compound; space group; method; result
Zr5ScC3 (zirconium scandium carbide); Cm; PBEsol; "unit cell volume 303.0 Å³; number of formula units Z 2; volume per atom 16.84 Å³"
CdGeAs2; Fdd2; PET-OMAD-S (machine-learned potential); unit cell volume (32 atoms) 800.6 Å³
Mg3O2S; P-3m1; PBE; "unit cell volume 72.90 Å³; number of atoms in the cell 6"
In2Sb2SeS; Pm; rev-vdW-DF2; unit cell volume (6 atoms) 190.6 Å³
TlNi2S2 (thallium nickel sulfide); I4/mmm; r²SCAN; "unit cell volume 183.4 Å³; number of formula units Z 2"
Li2ZrN2 (lithium zirconium nitride); P-3m1; HSE06; unit cell volume (Z = 1) 50.00 Å³
Na2PbI4; Cmmm; r2SCAN+D3(BJ); "unit cell volume 526.6 Å³; number of formula units Z 2; volume per atom 37.61 Å³"
CsInBiSb3 (cesium indium bismuth antimonide); Pnma; r2SCAN+rVV10; unit cell volume (Z = 4) 923.5 Å³
Be2TeSe; Cm; LDA; "unit cell volume 455.2 Å³; number of atoms in the cell 24"
Ca-Pt-Al compound CaPt3Al6; P2_1/m; r²SCAN; unit cell volume (20 atoms) 350.4 Å³
Pt3ZnPb2; Cmcm; PBEsol; "unit cell volume 472.0 Å³; number of atoms in the cell 24"
La8RuAg2C (lanthanum ruthenium silver carbide); P-1; r²SCAN; unit cell volume (12 atoms) 370.0 Å³